compound, space group, system, theory, WGP extinction ratio at 365 nm [dB], 365 nm transmittance as a wire-grid polarizer [%]
Mg3Ni2O4(O2), "C2/m, #12", -, "Meep, on r²SCAN with the gap of HSE06", 0.0, 96
WNiB, "Pnma, #62", "gap: HSE06, wavelength: 365, period: 100, width: 30, height: 150", "Meep, on PBEsol", 37.5, 64
ordered Sn0.125Ge0.375Si0.5, "I-42m, #121", -, "Meep, on r²SCAN with the gap of HSE06", 44.1, 52
Ba5V5O14, "P-3m1, #164", "gap: own, wavelength: 365, period: 100, width: 30, height: 150", "Meep, on r²SCAN with the gap of VASP's r²SCAN", 1.3, 92
ScNbGe, "I4/mmm, #139", "gap: HSE06, wavelength: 365, period: 100, width: 30, height: 150", "Meep, on PBEsol", 28.8, 65
Sc4CoTe, Pnma, "gap: HSE06, wavelength: 365, period: 100, width: 30, height: 150", "Meep, on r²SCAN+rVV10", 25.0, 65
NaHgIn, "P-6m2, #187", -, "Meep, on r²SCAN", 23.7, 70
Nd3Dy3Pb2C2, "R-3m, #166", -, "Meep, on r²SCAN", 35.4, 64
TaReSi4, "P4/mmm, #123", -, "Meep, on r²SCAN", 52.9, 55